r²SCAN+rVV10 predicts that Ba2RuAuN (space group P4/mmm, no. 123) has an interband imaginary permittivity ε″ at 0.5 eV of 0.50, an interband imaginary permittivity ε″ at 0.75 eV of 9.0, an interband imaginary permittivity ε″ at 1 eV of 21, an interband imaginary permittivity ε″ at 1.25 eV of 19, an interband imaginary permittivity ε″ at 1.5 eV of 16 and an interband imaginary permittivity ε″ at 2 eV of 9.7.
r2SCAN gives Ca2Pt4Sn3 (space group Cmce, no. 64) an interband imaginary permittivity ε″ at 3 eV of 9.7 and an interband imaginary permittivity ε″ at 5 eV of 7.2.
r2SCAN predicts that CaAgO2 (space group Pmma, no. 51) has an interband imaginary permittivity ε″ at 3 eV of 1.7 and an interband imaginary permittivity ε″ at 5 eV of 2.0.
r2SCAN gives ZnGaAl5 (space group P4/mmm, no. 123) an interband imaginary permittivity ε″ at 0.5 eV of 154, an interband imaginary permittivity ε″ at 0.75 eV of 95, an interband imaginary permittivity ε″ at 1 eV of 45, an interband imaginary permittivity ε″ at 1.25 eV of 34, an interband imaginary permittivity ε″ at 1.5 eV of 31 and an interband imaginary permittivity ε″ at 2 eV of 33.
r²SCAN+rVV10 predicts that NbTe3 (space group Cmcm) has an interband imaginary permittivity ε″ at 3 eV of 15 and an interband imaginary permittivity ε″ at 5 eV of 9.3.
r2SCAN gives CaAuZnSi2 (space group I-4m2, no. 119) an interband imaginary permittivity ε″ at 0.5 eV of 14, an interband imaginary permittivity ε″ at 0.75 eV of 9.6, an interband imaginary permittivity ε″ at 1 eV of 11, an interband imaginary permittivity ε″ at 1.25 eV of 10, an interband imaginary permittivity ε″ at 1.5 eV of 17 and an interband imaginary permittivity ε″ at 2 eV of 15.
r2SCAN gives Ba2MgPt2In3 (space group Cm, no. 8) an interband imaginary permittivity ε″ at 0.5 eV of 62, an interband imaginary permittivity ε″ at 0.75 eV of 40, an interband imaginary permittivity ε″ at 1 eV of 30, an interband imaginary permittivity ε″ at 1.25 eV of 22, an interband imaginary permittivity ε″ at 1.5 eV of 19 and an interband imaginary permittivity ε″ at 2 eV of 14.
r2SCAN predicts that LaYAl4 (space group F-43m, no. 216) has an interband imaginary permittivity ε″ at 0.5 eV of 48, an interband imaginary permittivity ε″ at 0.75 eV of 53, an interband imaginary permittivity ε″ at 1 eV of 47, an interband imaginary permittivity ε″ at 1.25 eV of 33, an interband imaginary permittivity ε″ at 1.5 eV of 35 and an interband imaginary permittivity ε″ at 2 eV of 28.